PBEsol gives GeHfSi3Ti3 (Pm, monoclinic) a cell volume V of 123.4 Å³ and a number of formula units Z of 1. r²SCAN predicts that Ni2O4Ti (Cmmm, orthorhombic) has a cell volume V of 144.3 Å³, a number of formula units Z of 2 and a volume per atom of 10.31 Å³. HISS predicts that Mo2Nb (Cmcm, orthorhombic) has a cell volume V (Z = 4) of 192.7 Å³. r2SCAN+rVV10 gives BaSeS2 (C2/c) a cell volume V of 443.8 Å³ and a number of formula units Z of 4. r2SCAN+rVV10 predicts that Ag3PF6 (P-31m) has a cell volume V of 136.3 Å³, a number of formula units Z of 1 and a volume per atom of 13.63 Å³. PBEsol predicts that MnS (Cmc21) has a cell volume V (8 atoms) of 154.8 Å³. PBEsol gives Co2MnNi4Pd (Pmmm, orthorhombic) a cell volume V (8 atoms) of 89.34 Å³. PBEsol gives Ba2GeSnZn2 (P-6m2, hexagonal) a cell volume V of 172.4 Å³, a number of atoms in the cell of 6 and a volume per atom of 28.73 Å³. PBEsol predicts that N5SrZr4 (C2/m, monoclinic) has a cell volume V of 253.0 Å³ and a number of atoms in the cell of 20. LAK gives AgK2S4V (Fddd, orthorhombic) a cell volume V (64 atoms) of 1708 Å³. r²SCAN predicts that Cu2La2O5 (C2/m, monoclinic) has a cell volume V of 252.9 Å³, a number of atoms in the cell of 18 and a volume per atom of 14.05 Å³. TM predicts that GaSe5SrTa (C2/c, monoclinic) has a cell volume V (Z = 4) of 836.8 Å³. PBEsol predicts that Fe3CoNi3 (Imm2) has a cell volume V (Z = 2) of 150.4 Å³ and a volume per atom of 10.74 Å³. r2SCAN+rVV10 gives Co2NiSi6 (P-3m1, trigonal) a cell volume V (Z = 1) of 112.9 Å³. PBE gives Be5Al3B4 (I-42m) a cell volume V of 232.6 Å³ and a number of formula units Z of 2. rigid-ion Morse (force field) gives O8SnZr3 (C2/m, monoclinic) a cell volume V (Z = 2) of 302.2 Å³. MACE-MPA-0 (machine-learned potential) gives CrB-type BV (Cmcm, orthorhombic) a cell volume V of 73.26 Å³ and a number of atoms in the cell of 8. rev-vdW-DF2 gives I4LiY (P2/m, monoclinic) a cell volume V (6 atoms) of 219.5 Å³. PBEsol gives C2NbSi (P3m1, trigonal) a cell volume V (4 atoms) of 48.65 Å³. MEAM (force field) gives Cu7Pd3 (C2/m, monoclinic) a cell volume V (20 atoms) of 243.2 Å³ and a volume per atom of 12.16 Å³. LDA predicts that CaO6Pd2Sr (Amm2, orthorhombic) has a cell volume V of 224.1 Å³ and a number of atoms in the cell of 20. PBE predicts that InMnNiSn (F-43m, cubic) has a cell volume V of 292.2 Å³ and a number of formula units Z of 4. HSE06 gives Al2CdTe4 (P-42m, tetragonal) a cell volume V (Z = 1) of 229.9 Å³ and a volume per atom of 32.84 Å³. r²SCAN gives BaO5PtY2 (P4/mbm, tetragonal) a cell volume V of 252.2 Å³, a number of atoms in the cell of 18 and a volume per atom of 14.01 Å³.